With r2SCAN, we obtain for Ca₄TaN₄ in P1̄ a root-mean-square displacement of Ca along one axis at 0 K of 0.048 Å, a root-mean-square displacement of Ta along one axis at 0 K of 0.028 Å and a root-mean-square displacement of N along one axis at 0 K of 0.059 Å.

With r2SCAN, we obtain for Ag₃Ge₅P₆ in I4̄3m a root-mean-square displacement of Ag along one axis at 0 K of 0.052 Å, a root-mean-square displacement of Ge along one axis at 0 K of 0.042 Å and a root-mean-square displacement of P along one axis at 0 K of 0.048 Å.

Calculations on CaMgP₂O₇ in P1̄ with r2SCAN yield a root-mean-square displacement of Ca along one axis at 0 K of 0.053 Å, a root-mean-square displacement of Mg along one axis at 0 K of 0.052 Å, a root-mean-square displacement of P along one axis at 0 K of 0.040 Å and a root-mean-square displacement of O along one axis at 0 K of 0.058 Å.

With r²SCAN+rVV10, we obtain for LiZnPSe₄ in I4̄ a root-mean-square displacement of Li along one axis at 0 K of 0.094 Å, a root-mean-square displacement of Zn along one axis at 0 K of 0.051 Å, a root-mean-square displacement of P along one axis at 0 K of 0.048 Å and a root-mean-square displacement of Se along one axis at 0 K of 0.048 Å.

Calculations on K₂Mg(H₂P₂O₇)₂·2H₂O in P1̄ with r2SCAN yield a root-mean-square displacement of K along one axis at 0 K of 0.070 Å, a root-mean-square displacement of Mg along one axis at 0 K of 0.055 Å, a root-mean-square displacement of H along one axis at 0 K of 0.130 Å, a root-mean-square displacement of P along one axis at 0 K of 0.047 Å and a root-mean-square displacement of O along one axis at 0 K of 0.067 Å.

Calculations on MgGaON in Pca2₁ with r2SCAN yield a root-mean-square displacement of Mg along one axis at 0 K of 0.049 Å, a root-mean-square displacement of Ga along one axis at 0 K of 0.036 Å, a root-mean-square displacement of O along one axis at 0 K of 0.053 Å and a root-mean-square displacement of N along one axis at 0 K of 0.050 Å.

With r2SCAN, we obtain for Rb₃Sn₂(SO₄)₂Cl₃ in C2/m a root-mean-square displacement of Rb along one axis at 0 K of 0.056 Å, a root-mean-square displacement of Sn along one axis at 0 K of 0.048 Å, a root-mean-square displacement of S along one axis at 0 K of 0.048 Å, a root-mean-square displacement of Cl along one axis at 0 K of 0.073 Å and a root-mean-square displacement of O along one axis at 0 K of 0.070 Å.

Calculations on ZnInGaTe₄ in I4̄ with r²SCAN+rVV10 yield a root-mean-square displacement of Zn along one axis at 0 K of 0.051 Å, a root-mean-square displacement of In along one axis at 0 K of 0.043 Å, a root-mean-square displacement of Ga along one axis at 0 K of 0.046 Å and a root-mean-square displacement of Te along one axis at 0 K of 0.041 Å.

With r2SCAN, we obtain for BaGa₄O₇ in P6₃/m a root-mean-square displacement of Ba along one axis at 0 K of 0.037 Å, a root-mean-square displacement of Ga along one axis at 0 K of 0.035 Å and a root-mean-square displacement of O along one axis at 0 K of 0.055 Å.

Calculations on AgZnF₆ in P3̄1c with r2SCAN yield a root-mean-square displacement of Ag along one axis at 0 K of 0.035 Å, a root-mean-square displacement of Zn along one axis at 0 K of 0.043 Å and a root-mean-square displacement of F along one axis at 0 K of 0.066 Å.

Calculations on Ba₃ZnSb₂O₉ in P3̄m1 with r2SCAN yield a root-mean-square displacement of Ba along one axis at 0 K of 0.034 Å, a root-mean-square displacement of Zn along one axis at 0 K of 0.042 Å, a root-mean-square displacement of Sb along one axis at 0 K of 0.028 Å and a root-mean-square displacement of O along one axis at 0 K of 0.060 Å.

With r²SCAN+rVV10, we obtain for Ba3BAsS7 in Pnma a root-mean-square displacement of Ba along one axis at 0 K of 0.043 Å, a root-mean-square displacement of B along one axis at 0 K of 0.062 Å, a root-mean-square displacement of As along one axis at 0 K of 0.041 Å and a root-mean-square displacement of S along one axis at 0 K of 0.060 Å.

With r2SCAN, we obtain for Li₁₄P₂O₃N₆ in P3̄ a root-mean-square displacement of Li along one axis at 0 K of 0.079 Å, a root-mean-square displacement of P along one axis at 0 K of 0.039 Å, a root-mean-square displacement of O along one axis at 0 K of 0.056 Å and a root-mean-square displacement of N along one axis at 0 K of 0.053 Å.

Calculations on CaY2Te2Se2 in P2/m with r²SCAN+rVV10 yield a root-mean-square displacement of Ca along one axis at 0 K of 0.053 Å, a root-mean-square displacement of Y along one axis at 0 K of 0.041 Å, a root-mean-square displacement of Te along one axis at 0 K of 0.039 Å and a root-mean-square displacement of Se along one axis at 0 K of 0.044 Å.

With r2SCAN, we obtain for SrGa₂Si₂O₈ in C2/c a root-mean-square displacement of Sr along one axis at 0 K of 0.047 Å, a root-mean-square displacement of Ga along one axis at 0 K of 0.039 Å, a root-mean-square displacement of Si along one axis at 0 K of 0.043 Å and a root-mean-square displacement of O along one axis at 0 K of 0.062 Å.

With r2SCAN, we obtain for Ra₂PbO₄ in I4/mmm a root-mean-square displacement of Ra along one axis at 0 K of 0.034 Å, a root-mean-square displacement of Pb along one axis at 0 K of 0.027 Å and a root-mean-square displacement of O along one axis at 0 K of 0.069 Å.